At the r2SCAN level, Zr3SiN [Cmcm] shows a cell volume (20 atoms) of 332.3 Å³.

At the PBEsol level, Fe2ZrSi2 [I4/mmm] shows a cell volume (Z = 2) of 134.2 Å³.

At the r2SCAN level, Sr2AsCl [R-3m] shows a cell volume (hexagonal axes, Z = 3) of 375.5 Å³.

According to PET-MAD-S 1.6 (machine-learned potential), Ni4CuAgIn6 [P2/m] has a cell volume (12 atoms) of 216.6 Å³ and a volume per atom of 18.05 Å³.

According to r2SCAN, Zr3Rh2PtSn3 [P-62m] has a cell volume of 174.8 Å³, a number of formula units Z of 1 and a volume per atom of 19.42 Å³.

At the r2SCAN+U level, Sr2CrO4Cl [Pbcm] shows a cell volume of 556.2 Å³ and a number of atoms in the cell of 32.

According to MACE-MPA-0 (machine-learned potential), Sc3Zn4SnSi [P-6] has a cell volume (9 atoms) of 162.8 Å³ and a volume per atom of 18.09 Å³.

At the PET-OMat-S (machine-learned potential) level, Co2PtAl [I4/mmm] shows a cell volume (Z = 2) of 102.1 Å³.

At the GFN1-xTB (tight binding) level, SiC [P63/mmc] shows a cell volume of 69.52 Å³ and a number of formula units Z of 2.

At the r2SCAN level, Ni2SSe [P-6m2] shows a cell volume of 56.80 Å³ and a number of formula units Z of 1.

According to r2SCAN, CaLa4O6 [C2/m] has a cell volume of 391.8 Å³, a number of atoms in the cell of 22 and a volume per atom of 17.81 Å³.

According to PET-OMat-S (machine-learned potential), Mn4FePtNi4 [P4mm] (remark: doubtful: it relaxed to a cell whose proportions differ from the given one's by over 8%) has a cell volume of 126.7 Å³ and a number of formula units Z of 1.

According to r2SCAN+SOC, Ta3MoN2 [P3m1] has a cell volume of 78.44 Å³ and a number of atoms in the cell of 6.

According to r2SCAN, Ni6SiSb [P4/mmm] has a cell volume of 91.98 Å³, a number of atoms in the cell of 8 and a volume per atom of 11.50 Å³.

At the PET-OMat-S+D3(BJ) (machine-learned potential) level, InGaSe3 [Cmc2_1] shows a cell volume of 511.4 Å³ and a number of formula units Z of 4.

According to r2SCAN, TaCoPd [C2/m] has a cell volume (Z = 4) of 174.5 Å³.

At the HSE12s level, In4GaP4Bi [Imm2] shows a cell volume of 531.9 Å³ and a number of formula units Z of 2.

According to r2SCAN, KPtSb [P6_3/mmc] has a cell volume of 181.3 Å³ and a number of atoms in the cell of 6.

At the r2SCAN level, Cu2SiSe3 [Imm2] shows a cell volume of 248.5 Å³ and a number of formula units Z of 2.

At the r2SCAN level, Al2ZrN3 [P6_3mc] shows a cell volume (Z = 4) of 267.8 Å³.

According to PET-OMat-S (machine-learned potential), Cd2AsCl [R-3m] has a cell volume (hexagonal axes) of 296.1 Å³, a number of formula units Z of 3 and a volume per atom of 24.67 Å³.

According to r2SCAN+D4, LiBO2 [I-42d] has a cell volume of 113.3 Å³ and a number of formula units Z of 4.

At the rev-vdW-DF2 level, pilsenite (Bi4Te3) shows a cell volume (hexagonal axes, 21 atoms) of 728.1 Å³.

According to PBE, HfZr5N6 [C2/m] has a cell volume of 287.9 Å³ and a number of formula units Z of 2.

According to PBEsol, tetragonal barium metatitanate [P4mm] has a cell volume (5 atoms) of 63.39 Å³.

At the MACE-MPA-0 (machine-learned potential) level, InGaTe2 [I4/mcm] (remark: doubtful: this method may have relaxed the cell to another structure than the given one) shows a cell volume of 522.3 Å³ and a number of formula units Z of 4.

At the AM05 level, Ag3Pt5 [Amm2] shows a cell volume of 247.4 Å³, a number of formula units Z of 2 and a volume per atom of 15.46 Å³.

According to r2SCAN, Zr3NbO8 [I-42m] has a cell volume of 269.5 Å³, a number of formula units Z of 2 and a volume per atom of 11.23 Å³.

At the PBE+D3(BJ) level, ReSTe [R3m] shows a cell volume (hexagonal axes, Z = 3) of 178.5 Å³.

At the PBEsol level, Sr3CaFePtO8 [Amm2] shows a cell volume of 365.8 Å³ and a number of atoms in the cell of 28.

At the HSE06 level, orthorhombic neodymium ferrite shows a cell volume (Z = 4) of 237.0 Å³.

At the PET-OMat-S (machine-learned potential) level, NbCo3Al2 [P4/mmm] shows a cell volume of 74.79 Å³ and a number of atoms in the cell of 6.